* AlRu3Ti2 (space group P4/mmm), +2.4% biaxial strain parallel to (001): SevenNet-l3i5 (machine-learned potential) energy relative to the unstrained cell 19.54 meV/atom, mean in-plane stress, positive in tension 8.823 GPa
* Zn4SeS2Te (space group I-4), -2% biaxial strain in the (100) plane: PET-MAD-S 1.6 (machine-learned potential) energy relative to the unstrained cell 4.357 meV/atom, mean in-plane stress, positive in tension -1.645 GPa
* Ni6FeMn (space group P4/mmm), shear strain of +2.4% between the [110] and [001] directions: MEAM (force field) energy relative to the unstrained cell 2.041 meV/atom, shear stress 2.420 GPa
* BaIr2BAs (space group I4mm), +5.4% shear strain between [110] and [001]: PET-OMAD-S (machine-learned potential) energy relative to the unstrained cell 7.285 meV/atom, shear stress 2.346 GPa
* Mo2WS2Se2Te2 (space group P3m1), ε_biax = -3% in the (0001) plane, all other strains zero: r2SCAN+D3(BJ) energy relative to the unstrained cell 29.32 meV/atom, mean in-plane stress, positive in tension -7.704 GPa
* Zn4MgSe2Te3 (space group R3m), -1% uniaxial strain parallel to [1-100]: r²SCAN energy relative to the unstrained cell 0.537 meV/atom, uniaxial stress, positive in tension -0.635 GPa
* Nb6Mg3O11 (space group P-3m1), -2.25% biaxial strain parallel to (0001): MACE-MPA-0 (machine-learned potential) energy relative to the unstrained cell 11.00 meV/atom, mean in-plane stress, positive in tension -6.678 GPa
* hexagonal SrNiO3 (space group P63/mmc), +1.6% biaxial strain in the (11-20) plane: PET-MAD-S 1.6 (machine-learned potential) energy relative to the unstrained cell 4.865 meV/atom, mean in-plane stress, positive in tension 3.933 GPa
* Al2Ru (space group I4/mmm), +1% strain along [001], no Poisson relaxation: MACE-MPA-0 (machine-learned potential) energy relative to the unstrained cell 1.345 meV/atom, uniaxial stress, positive in tension 3.079 GPa
* La3CdO (space group Pm-3m), +2% strain along [110], no Poisson relaxation: HSE06 energy relative to the unstrained cell 3.709 meV/atom, uniaxial stress, positive in tension 2.218 GPa
* Ga2In2PSb3 (space group P3m1), -2.4% biaxial strain parallel to (0001): r²SCAN energy relative to the unstrained cell 12.35 meV/atom, mean in-plane stress, positive in tension -2.843 GPa
* CuGeF6 (space group P-1), -1.5% biaxial strain parallel to (001): SevenNet-0 (machine-learned potential) energy relative to the unstrained cell 0.655 meV/atom, mean in-plane stress, positive in tension -0.576 GPa
* LaOsAl4 (space group Pmma), +2.4% biaxial strain in the (010) plane, other dimensions held: BEEF-vdW (remark: doubtful) energy relative to the unstrained cell 13.22 meV/atom
* PbGe4SiN8 (space group I-4), +1.6% uniaxial strain parallel to [001]: PBEsol energy relative to the unstrained cell 1.098 meV/atom, uniaxial stress, positive in tension 2.010 GPa
* D019 GaFe3, -1.6% biaxial strain parallel to (10-10): HSE06 (remark: doubtful) energy relative to the unstrained cell 5.102 meV/atom, mean in-plane stress, positive in tension -3.865 GPa
* SnSi3 (space group Pmmn), -2.25% biaxial strain parallel to (010): PBEsol energy relative to the unstrained cell 12.03 meV/atom, mean in-plane stress, positive in tension -3.467 GPa
* Zn4CdMgSe2Te4 (space group C222), shear strain of +1.2% between the [100] and [010] directions: r²SCAN energy relative to the unstrained cell 0.332 meV/atom, shear stress 0.313 GPa
* zinc(II) selenide (ZnSe), shear strain of +3.6% between the [110] and [001] directions: Stillinger-Weber (force field) energy relative to the unstrained cell 2.814 meV/atom, shear stress 1.114 GPa
* AlGaScN3 (space group Imm2), -0.75% uniaxial strain parallel to [010]: r²SCAN energy relative to the unstrained cell 0.508 meV/atom, uniaxial stress, positive in tension -2.071 GPa
* yttrium dialuminide (YAl2) (space group P6/mmm), -2% biaxial strain parallel to (0001): LDA (remark: doubtful) energy relative to the unstrained cell 8.845 meV/atom
* Al2Ag2Mg (space group C2/m), +1.2% biaxial strain parallel to (001): PBEsol (remark: doubtful) energy relative to the unstrained cell 1.788 meV/atom
* Si (space group Ia-3), -1.5% uniaxial strain along [001]: TPSS energy relative to the unstrained cell 2.049 meV/atom, uniaxial stress, positive in tension -2.229 GPa
* Ag5Au2 (space group I4/mmm), -2% biaxial strain in the (100) plane: SevenNet-l3i5 (machine-learned potential) energy relative to the unstrained cell 4.807 meV/atom, mean in-plane stress, positive in tension -2.092 GPa
* Cu3Ag (space group C2/m), ε_biax = +2.4% in the (001) plane, all other strains zero: PET-MAD-S 1.6 (machine-learned potential) energy relative to the unstrained cell 12.21 meV/atom, mean in-plane stress, positive in tension 5.894 GPa